According to r2SCAN, Cr2CoGa in P2/m, no. 10 has a total magnetic moment per formula unit of 0.4 Bohr magnetons.

According to LDA+U, AmI3 in P63/m, no. 176 (remark: another spin order may be lower) has a magnetic moment of 6.05 μB per formula unit.

At the r2SCAN level, MnPdSb4 in P2/m shows a total spin moment per formula unit of 0.00 μB.

According to r2SCAN, Gd2GaGe2 in P4/mbm, no. 127 has a total magnetic moment of 0.00 μB per formula unit.

According to r2SCAN+U, Ni2ZrO4 in P41, no. 76 has a magnetic moment of 0.00 μB/formula unit.

At the r2SCAN level, Fe2TaGe in Fm-3m (remark: other calculations of this phase find no net moment) shows a total magnetic moment of 1.01 μB per formula unit.

According to r2SCAN, WC in P63/mmc, no. 194 has a net magnetic moment of 0.00 μB/formula unit.

According to r2SCAN, FrK2PtO2 in Pnnm has a magnetic moment of 1.00 μB/formula unit.

According to r2SCAN+rVV10, C12H8N2O9P2VZn2 in P-1, no. 2 has a magnetic moment per formula unit of 1.00 μB.

According to r2SCAN+rVV10, ilmenite-type NiMnO3 in R-3 has a magnetic moment of 1.0 μB/formula unit.

According to r2SCAN, cubic Zr2C has a total spin moment per formula unit of 0.00 μB.

According to r2SCAN, Sr3Mn2O5 in Immm, no. 71 (remark: another spin order may be lower) has a total magnetic moment per formula unit of 7.73 Bohr magnetons.

At the HSE06 level, HgTi3O7 in Cc, no. 9 shows a magnetic moment of 0.00 μB per formula unit.

According to HSE06, Ge(TeO3)2 in P21/c, no. 14 has a magnetic moment of 0.00 μB per formula unit.

According to LAK, AgIr in P4/mmm, no. 123 (remark: doubtful; another spin order may be lower) has a magnetic moment of 1.28 μB per formula unit.

According to r2SCAN, La8Fe4Ti4SiAs3N12 in P4mm, no. 99 has a total spin moment of 0.91 μB per formula unit.